Calculated properties

Sc4As3 [I-43d] was studied in r2SCAN, where its mean Bader charge on scandium atoms equals 1.47 e and its mean Bader charge on arsenic atoms equals -1.96 e. Within r2SCAN, Fe14WSi [#65] is found to have a mean Bader charge on tungsten atoms of 0.24 e, a mean Bader charge on iron atoms of 0.01 e and a mean Bader charge on silicon atoms of -0.36 e. CrV2Si [#131] was studied in r2SCAN, where its mean Bader charge on vanadium atoms equals 0.58 e, its mean Bader charge on chromium atoms equals 0.14 e and its mean Bader charge on silicon atoms equals -1.30 e. Within r2SCAN, SnIr2Ti2 [#127] is found to have a mean Bader charge on titanium atoms of 1.54 e, a mean Bader charge on iridium atoms of -1.58 e and a mean Bader charge on tin atoms of 0.08 e. Ni2TiZr [#38] was studied in r2SCAN, where its mean Bader charge on zirconium atoms equals 1.44 e, its mean Bader charge on titanium atoms equals 1.34 e and its mean Bader charge on nickel atoms equals -1.39 e. Within r2SCAN+rVV10, Hg3NbF6 [P-31m] is found to have a mean Bader charge on mercury atoms of 0.31 e, a mean Bader charge on niobium atoms of 3.15 e and a mean Bader charge on fluorine atoms of -0.68 e. CsNa2InBr6 [R3] was studied in r2SCAN+rVV10, where its mean Bader charge on cesium atoms equals 0.86 e, its mean Bader charge on sodium atoms equals 0.88 e, its mean Bader charge on indium atoms equals 1.54 e and its mean Bader charge on bromine atoms equals -0.69 e. SnNiLu [#62] was studied in r2SCAN, where its mean Bader charge on lutetium atoms equals 1.59 e, its mean Bader charge on nickel atoms equals -0.90 e and its mean Bader charge on tin atoms equals -0.69 e. CoFe2B2 [#71] was studied in r2SCAN, where its mean Bader charge on iron atoms equals 0.60 e, its mean Bader charge on cobalt atoms equals -0.14 e and its mean Bader charge on boron atoms equals -0.53 e. Sr3Cu2Cd2As4 [P-3m1] was studied in r2SCAN, where its mean Bader charge on strontium atoms equals 1.43 e, its mean Bader charge on copper atoms equals -0.11 e, its mean Bader charge on cadmium atoms equals 0.49 e and its mean Bader charge on arsenic atoms equals -1.27 e. Within r2SCAN, Cu2Na2Se3 [#12] is found to have a mean Bader charge on sodium atoms of 0.86 e, a mean Bader charge on copper atoms of 0.42 e and a mean Bader charge on selenium atoms of -0.85 e. PdNi2Nb8Sb4 [#121] was studied in r2SCAN, where its mean Bader charge on niobium atoms equals 0.75 e, its mean Bader charge on nickel atoms equals -1.03 e, its mean Bader charge on palladium atoms equals -0.53 e and its mean Bader charge on antimony atoms equals -0.85 e. AuCs6H2Br3 [#12] was studied in r2SCAN+rVV10, where its mean Bader charge on cesium atoms equals 0.80 e, its mean Bader charge on gold atoms equals -0.78 e, its mean Bader charge on hydrogen atoms equals -0.78 e and its mean Bader charge on bromine atoms equals -0.83 e. LiCeZrS4 [Imma] was studied in r2SCAN, where its mean Bader charge on lithium atoms equals 0.91 e, its mean Bader charge on cerium atoms equals 1.90 e, its mean Bader charge on zirconium atoms equals 2.21 e and its mean Bader charge on sulfur atoms equals -1.25 e. tellurium (Te) [#58] was studied in r2SCAN+rVV10, where its mean Bader charge on tellurium atoms equals 0.00 e. Within r2SCAN, Ni4YbCaGe2 [#187] is found to have a mean Bader charge on calcium atoms of 1.39 e, a mean Bader charge on ytterbium atoms of 1.43 e, a mean Bader charge on nickel atoms of -0.51 e and a mean Bader charge on germanium atoms of -0.39 e. SnAl4Se7 [#31] was studied in r2SCAN+rVV10, where its mean Bader charge on aluminum atoms equals 2.22 e, its mean Bader charge on tin atoms equals 0.97 e and its mean Bader charge on selenium atoms equals -1.41 e. La2Ge [P-62m] was studied in r2SCAN, where its mean Bader charge on lanthanum atoms equals 0.98 e and its mean Bader charge on germanium atoms equals -1.96 e. Within r2SCAN+rVV10, RhTl3Cl7 [#8] is found to have a mean Bader charge on thallium atoms of 0.81 e, a mean Bader charge on rhodium atoms of 1.08 e and a mean Bader charge on chlorine atoms of -0.50 e. Within r2SCAN, Ga3Mg13 [#38] is found to have a mean Bader charge on magnesium atoms of 0.70 e and a mean Bader charge on gallium atoms of -3.02 e. SnIn2Rb2O6 [#12] was studied in r2SCAN, where its mean Bader charge on rubidium atoms equals 0.86 e, its mean Bader charge on indium atoms equals 1.90 e, its mean Bader charge on tin atoms equals 2.47 e and its mean Bader charge on oxygen atoms equals -1.33 e. Within r2SCAN, UTh3Sr3N8 [#166] is found to have a mean Bader charge on strontium atoms of 1.48 e, a mean Bader charge on thorium atoms of 2.37 e, a mean Bader charge on uranium atoms of 2.45 e and a mean Bader charge on nitrogen atoms of -1.75 e. Within r2SCAN, Cr3SnN [P-4m2] is found to have a mean Bader charge on chromium atoms of 0.84 e, a mean Bader charge on tin atoms of -0.80 e and a mean Bader charge on nitrogen atoms of -1.72 e. CdSb2 [#98] was studied in r2SCAN+rVV10, where its mean Bader charge on cadmium atoms equals 0.40 e and its mean Bader charge on antimony atoms equals -0.20 e.